Calculated properties

Crystal  Space group  Theory  Result
spinel HgIn2S4  -  r2SCAN  unit cell volume 1310 Å³; number of atoms in the cell 56
Pd6SbTe2  I4mm, no. 107  PBEsol  unit cell volume 334.5 Å³; number of atoms in the cell 18
W4B3  C2/m, no. 12  r2SCAN  unit cell volume 161.0 Å³; number of formula units Z 2
cubic Laves phase NaPt2  -  r²SCAN+rVV10  unit cell volume 417.8 Å³; number of atoms in the cell 24